First-principles data

compound; symmetry; case; method; remark; result
NaAg2Bi3S6; C2/m; -; DFT-r2SCAN; -; "distance to the convex hull 11 meV/atom; cohesive energy 3.11 eV atom⁻¹; ρ 6.43 g cm⁻³; formation enthalpy with spin-orbit coupling -0.411 eV atom⁻¹"
BeAlH5; C2/c; -; DFT-r2SCAN; -; computed energy band gap 4.22 eV
1T-ZrS2; -; Nb_{Zr} defect, at the chemical potential limit most favorable to the defect; r2SCAN+rVV10 with HSE06 band edges; -; "E_form at the VBM (q = +1) -0.28 eV; E_form at the VBM (q = 0) 0.72 eV; E_form at the VBM (q = -1) 2.16 eV"
Y2VO5; C2/c; -; r2SCAN+U; -; "average phonon frequency of the Y atoms 183 cm-1; average phonon frequency of the V atoms 343 cm-1; average phonon frequency of the O atoms 409 cm-1"
Ti4CuZn; P4/mmm; -; DFT-r2SCAN; -; "imaginary part of the interband dielectric function at 0.5 eV 42; imaginary part of the interband dielectric function at 0.75 eV 30; imaginary part of the interband dielectric function at 1 eV 39; imaginary part of the interband dielectric function at 1.25 eV 36; imaginary part of the interband dielectric function at 1.5 eV 28; imaginary part of the interband dielectric function at 2 eV 29"
Ba2Mg4AgSn3; P-4m2; -; DFT-r2SCAN; -; "mean Bader atomic volume of barium 30.1 Å^3; mean Bader atomic volume of magnesium 8.6 Å^3; mean Bader atomic volume of silver 34.3 Å^3; mean Bader atomic volume of tin 52.6 Å^3"
Li2CdZnBi2; P-4m2; -; DFT-HSE06; -; computed energy band gap 0.00 eV
Ba3Ga2O6; I4/mmm; holes; r2SCAN + SOC; -; "thermoelectric power (TEP) at 300 K with doping of 1e+18 per cubic centimetre 594 uV/K; thermoelectric power (TEP) at 300 K with doping of 1e+19 per cubic centimetre 396 uV/K; thermoelectric power (TEP) at 300 K with doping of 1e+20 per cubic centimetre 209 uV/K; thermoelectric power (TEP) at 300 K with doping of 1e+21 per cubic centimetre 73 uV/K"
OI-HfO2; -; S_{O} defect, on the 8c site with fractional coordinates (0.13, 0.71, 0.37); r2SCAN with HSE06 band edges; further charges may be stable; "ZPL position for electron capture by a center of charge +2 3.84 eV; E_rel (e⁻ capture at q = +2) 2.86 eV; mean phonon energy ħω for electron capture at q = +2 46 meV; lower bound on the electron–phonon coupling strength (Huang–Rhys S) for electron capture at defect charge +2 62.7; classical activation energy for non-radiative electron capture by a centre of charge +2 0.08 eV"
α-VIr; -; (1 0 0)-oriented surface, 11.5 Å slab; r2SCAN+SOC; -; surface energy σ 3.40 J/m2
Sc3Zr2Zn3; Immm; -; DFT-r2SCAN; -; "principal component of the electric field gradient at the zirconium site 9.08 ×10²¹ V/m²; η_Q(Zr) 0.29; magnitude of C_Q(Zr) 38.6 MHz; max. NQR freq. (Zr) 11.4 MHz"
La2PtGe; Amm2; -; HISS; -; lowest ω_opt(Γ) (< 0 if imaginary) 68.12 cm-1
Ti6Al2O; Fm-3m; -; DFT-r2SCAN; -; "volume-normalized absorption cross section of a small nanosphere in water (400–700 nm) 14 μm²/μm³; volume-normalized absorption cross section of a small nanosphere in water (700–1350 nm) 5.3 μm²/μm³"
ZrSnTe4; Cmc21; -; r2SCAN+rVV10 and r2SCAN; -; "44 component of the elastic stiffness tensor in Voigt notation 12.8 GPa; 55 component of the elastic stiffness tensor in Voigt notation 18.9 GPa; 66 component of the elastic stiffness tensor in Voigt notation 14.9 GPa"
TaRu3; Pm-3m; -; DFT-r2SCAN; -; "shear elastic modulus 137 GPa; Young's modulus 358 GPa; Poisson's ratio (μ) 0.30; ρ 13.9 g cm⁻³; bulk modulus 300 GPa; universal anisotropy factor A_U 0.69"
C10H6Ag2N10O6; C2/c; -; r2SCAN+rVV10; -; "ratio of bulk to shear moduli (K/G) 3.43; longitudinal elastic wave velocity (v_l) 3.77 km/s; transverse wave speed c_T 1.73 km/s; average sound velocity 1.95 km/s; T_D 261 K; glass limit of κ_lat 0.82 W m⁻¹ K⁻¹"